chalcopyrite MgSiAs2 (I-42d, tetragonal) | PBE | crystal density: 3.49 g cm⁻³ | E_hull (compound itself excluded from the hull): 1 meV/atom | E_coh: 3.32 eV atom⁻¹
RbAuSnPo3 (P4cc, tetragonal) | HSE06 | theoretical minimum direct band gap: 1.13 eV